Calculated properties

compound	space group	theory	result
(SF2)(CSOF4)	P1	r²SCAN+D4	cell volume (Z = 1) 160.6 Å³; volume per atom 16.06 Å³
orthorhombic strontium zirconium trioxide	Pnma	HSE06 hybrid DFT	cell volume (20 atoms) 275.8 Å³